Simulation summary

gallium monophosphide (GaP)
functional: PBE
unit cell volume (Z = 4): 167.3 Å³

CrSiSe2F (space group P4/mmm)
functional: r2SCAN
cell volume V: 87.95 Å³
number of formula units Z: 1
volume per atom: 17.59 Å³

1T-platinum ditelluride
functional: HSE06
unit cell volume (Z = 1): 75.61 Å³
volume per atom: 25.20 Å³

Ge4STeSe2 (space group Pm)
functional: r2SCAN+rVV10
volume of the conventional unit cell: 194.0 Å³
number of atoms in the cell: 8

As4 B1 In3 (space group Amm2, orthorhombic)
functional: PBEsol
cell volume V (16 atoms): 387.1 Å³

zinc-blende Si0.5Ge0.5 (space group F-43m, cubic)
functional: LDA
unit-cell volume (8 atoms): 164.7 Å³

Ge (space group P43212)
functional: r2SCAN
unit-cell volume: 251.2 Å³
number of atoms in the cell: 12
volume per atom: 20.93 Å³

Ge1 Hf2 O8 Sn1 (space group Cmmm, orthorhombic)
functional: r2SCAN
volume of the conventional unit cell: 279.0 Å³
number of formula units Z: 2

ScInS2 (space group R3m)
functional: r2SCAN
volume of the unit cell (hexagonal axes, Z = 3): 271.7 Å³

Pt6 Ti1 W1 (space group P-6m2, hexagonal)
functional: r2SCAN
unit cell volume: 121.4 Å³
number of formula units Z: 1

Al1 In1 N2 (space group P3m1, trigonal)
functional: PET-OMAD-S (machine-learned potential)
unit cell volume: 155.1 Å³
number of formula units Z: 3

ordered Ga0.2Al0.8As (space group R3m, rhombohedral)
functional: GAM
conventional cell volume (hexagonal axes): 724.1 Å³
number of atoms in the cell: 30
volume per atom: 24.14 Å³

B3 beryllium monosulfide
functional: r2SCAN+D3(BJ)
volume of the unit cell: 114.4 Å³
number of formula units Z: 4

Bi2CuCoO6 (space group P21/m)
functional: r2SCAN+U+rVV10
unit-cell volume: 257.8 Å³
number of formula units Z: 2

Cd6 S1 Se5 (space group P31m, trigonal)
functional: SevenNet-0 (machine-learned potential)
cell volume V (12 atoms): 351.7 Å³

Cu1 Ga3 La1 (space group I4mm, tetragonal)
functional: r2SCAN
volume of the conventional unit cell (Z = 2): 190.5 Å³

Al1 As1 Ga1 N1 (space group Cc, monoclinic)
functional: PBEsol
unit-cell volume (16 atoms): 252.4 Å³

Be7 Ca1 Mg8 Te16 (space group I-4, tetragonal)
functional: HSEsol
unit cell volume: 1802 Å³
number of atoms in the cell: 64

Al1 As4 Ga4 In1 N2 (space group P1, triclinic)
functional: SOGGA11
cell volume: 228.1 Å³
number of formula units Z: 1

S3Cl2 (space group C2)
functional: r2SCAN+rVV10
cell volume V: 275.6 Å³
number of formula units Z: 2

silver aluminum ditelluride (AgAlTe2) (space group P3m1, trigonal)
functional: PBEsol
unit cell volume (Z = 1): 121.9 Å³

Ba1 Pt1 Si1 Sr1 (space group R3m, rhombohedral)
functional: LDA
conventional cell volume (hexagonal axes, 12 atoms): 378.6 Å³

bismuth trioxide (Bi2O3) (space group R-3c, rhombohedral)
functional: vdW-DF2
volume of the conventional unit cell (hexagonal axes): 535.2 Å³
number of formula units Z: 6
volume per atom: 17.84 Å³

Co1 Ge1 Mn1 (space group P6_3/mmc, hexagonal)
functional: PBEsol
conventional cell volume (Z = 2): 70.77 Å³
volume per atom: 11.79 Å³

Ba1 Bi2 Sn2 (space group P-3m1, trigonal)
functional: LAK
unit-cell volume (5 atoms): 206.4 Å³

Al3 Ni1 Ti2 (space group P6_3/mmc, hexagonal)
functional: r2SCAN
unit-cell volume: 177.8 Å³
number of formula units Z: 2
volume per atom: 14.82 Å³

Au2 Ca1 Si2 (space group I4/mmm, tetragonal)
functional: r2SCAN
cell volume (Z = 2): 188.3 Å³

ZrS (space group F-43m)
functional: PET-OMat-S (machine-learned potential)
unit cell volume: 190.3 Å³
number of atoms in the cell: 8

As1 S1 Tb1 (space group Cmce, orthorhombic)
functional: r2SCAN
unit cell volume (24 atoms): 501.6 Å³

Co1 La1 (space group P6_3/mmc, hexagonal)
functional: LDA
remark: doubtful: the run may have ended in a false, metastable or unconverged electronic or spin state
volume of the unit cell (Z = 2): 82.64 Å³

zinc metasilicate ilmenite
functional: optB88-vdW
conventional cell volume (hexagonal axes, Z = 6): 278.8 Å³

A15 Ti3Ir
functional: LDA
volume of the conventional unit cell: 118.2 Å³
number of atoms in the cell: 8